First-principles data

compound  symmetry  functional  result  measured
Co₂Pt₉Zn  #123  r2SCAN+SOC  magneto-crystalline anisotropy energy density K_MCA -0.44 MJ/m³; magnetic anisotropy energy (MAE) -0.24 meV per magnetic atom; spin magnetization 0.40 T  -
TiMnCo₂Pt₂Al₂  #115  r2SCAN+SOC  magneto-crystalline anisotropy energy density K_MCA -4.92 MJ/m³; magnetic anisotropy energy (MAE) -1.1 meV per magnetic atom; spin magnetization 0.75 T  -
ZrTaMn₂Ir₂Al₂  #115  r2SCAN+SOC  magneto-crystalline anisotropy energy density K_MCA -5.81 MJ/m³; magnetic anisotropy energy (MAE) -2.2 meV per magnetic atom  -
Mn₂HfTiO₆  #146  r2SCAN+SOC  magneto-crystalline anisotropy energy density K_MCA -0.18 MJ/m³; magnetic anisotropy energy (MAE) -0.065 meV per magnetic atom  -
Ag₂Mn₂GeS₆  #12  r2SCAN+SOC  magneto-crystalline anisotropy energy density K_MCA 0.53 MJ/m³; magnetic anisotropy energy (MAE) 0.35 meV per magnetic atom  -
FeAlF6  P-31c  r2SCAN+SOC  magneto-crystalline anisotropy energy density K_MCA -0.16 MJ/m³; magnetic anisotropy energy (MAE) -0.089 meV per magnetic atom  -
C₁₈H₂₀MnN₄O₆S₂  #2  r2SCAN+SOC  magneto-crystalline anisotropy energy density K_MCA 0.0072 MJ/m³; magnetic anisotropy energy (MAE) 0.023 meV per magnetic atom; spin magnetization 0.12 T  -
SrFeF₅  #8  r2SCAN+SOC  magneto-crystalline anisotropy energy density K_MCA 0.035 MJ/m³; magnetic anisotropy energy (MAE) 0.023 meV per magnetic atom  -
Y₃FeAl₃Ge₂  #189  r2SCAN+SOC  magneto-crystalline anisotropy energy density K_MCA -0.040 MJ/m³; magnetic anisotropy energy (MAE) -0.044 meV per magnetic atom  -
Sc₂MnZn₃  #194  r2SCAN+SOC  magneto-crystalline anisotropy energy density K_MCA 0.19 MJ/m³; magnetic anisotropy energy (MAE) 0.12 meV per magnetic atom; magnetic anisotropy field HK 1.4 T; κ (magnetic hardness) 1.44; theoretical limit of the magnetic energy product (BH)_max 23 kJ/m³; spin magnetization 0.34 T  -
CrRe₂O₈  #12  r2SCAN+SOC  magneto-crystalline anisotropy energy density K_MCA 2.27 MJ/m³; magnetic anisotropy energy (MAE) 2.1 meV per magnetic atom  -
FeNb₂S₄  #164  r2SCAN+SOC  magneto-crystalline anisotropy energy density K_MCA 0.39 MJ/m³; magnetic anisotropy energy (MAE) 0.29 meV per magnetic atom  -
CaMg₁₄CrO₁₆  #47  r2SCAN+SOC  magneto-crystalline anisotropy energy density K_MCA 0.090 MJ/m³; magnetic anisotropy energy (MAE) 0.18 meV per magnetic atom; spin magnetization 0.15 T  -
MnFe₂Co₃  #123  r2SCAN+SOC  magneto-crystalline anisotropy energy density K_MCA -0.055 MJ/m³; magnetic anisotropy energy (MAE) -0.0039 meV per magnetic atom; spin magnetization 2.36 T  -
V₄SnC₂S  #187  r2SCAN+SOC  magneto-crystalline anisotropy energy density K_MCA 0.048 MJ/m³; magnetic anisotropy energy (MAE) 0.015 meV per magnetic atom  -
Ti₂Co₂Pt₂ZnAl  #115  r2SCAN+SOC  magneto-crystalline anisotropy energy density K_MCA 2.56 MJ/m³; magnetic anisotropy energy (MAE) 0.88 meV per magnetic atom  -
LuCr₄Al₈  #139  r2SCAN+SOC  magneto-crystalline anisotropy energy density K_MCA -0.29 MJ/m³; magnetic anisotropy energy (MAE) -0.092 meV per magnetic atom  -
Co3Ni2  R-3m  r2SCAN+SOC  magneto-crystalline anisotropy energy density K_MCA 0.68 MJ/m³; magnetic anisotropy energy (MAE) 0.045 meV per magnetic atom; magnetic anisotropy field HK 1.1 T; κ (magnetic hardness) 0.62; theoretical limit of the magnetic energy product (BH)_max 444 kJ/m³; spin magnetization 1.49 T  Ni0.4Co0.6 (alloy, fcc, Fm-3m): saturation magnetisation = 1.4 T
Ni3Pt  Pnma  r2SCAN+SOC  magneto-crystalline anisotropy energy density K_MCA 2.26 MJ/m³; magnetic anisotropy energy (MAE) 0.23 meV per magnetic atom; magnetic anisotropy field HK 8.7 T; κ (magnetic hardness) 2.59; theoretical limit of the magnetic energy product (BH)_max 84 kJ/m³; spin magnetization 0.65 T  Ni0.75Pt0.25 (alloy): saturation moment per atom = 0.44 μB
CaMnNiP2  I-4m2  r2SCAN+SOC  magneto-crystalline anisotropy energy density K_MCA -0.51 MJ/m³; magnetic anisotropy energy (MAE) -0.24 meV per magnetic atom; spin magnetization 0.53 T  -
MnHf₃Se₈  #166  r2SCAN+SOC  magneto-crystalline anisotropy energy density K_MCA -0.12 MJ/m³; magnetic anisotropy energy (MAE) -0.22 meV per magnetic atom; spin magnetization 0.12 T  -
MnSn₅Br₁₂  #12  r2SCAN+SOC  magneto-crystalline anisotropy energy density K_MCA 0.0002 MJ/m³; magnetic anisotropy energy (MAE) 0.0006 meV per magnetic atom; spin magnetization 0.10 T  -
Mn₂AgAu₉  #123  r2SCAN+SOC  magneto-crystalline anisotropy energy density K_MCA 0.47 MJ/m³; magnetic anisotropy energy (MAE) 0.30 meV per magnetic atom  -
BiMnS₂Br  #12  r2SCAN+SOC  magneto-crystalline anisotropy energy density K_MCA 0.42 MJ/m³; magnetic anisotropy energy (MAE) 0.31 meV per magnetic atom  -